DFT results

Q: What does r2SCAN+U give for Eu4NiRe2O12 (europium nickel rhenium oxide) in R3m?
A: The nearest neighbours (Re–O) is 1.81 Å, the nearest neighbours (Ni–O) is 1.95 Å and the nearest neighbours (Eu–O) is 2.49 Å.

Q: What does r2SCAN meta-GGA give for CaPd2F8 (calcium palladium fluoride) in C2/m?
A: The elastic constant (C11) is 87.2 GPa, the elastic constant (C12) is 26.4 GPa, the elastic constant (C13) is 23.5 GPa, the elastic constant (C22) is 119 GPa, the elastic constant (C23) is 28.8 GPa and the elastic constant (C33) is 104 GPa.

Q: What does DFT (PBEsol) give for ScMn2Si2 in I4/mmm?
A: The phonon-limited resistivity at 300 K is 31.0 μΩ cm.

Q: What does r2SCAN+U+rVV10 give for AgMn5Cl12 (silver manganese chloride) in C2/m?
A: The energy above hull is 11 meV/atom and the density is 3.26 g/cm³.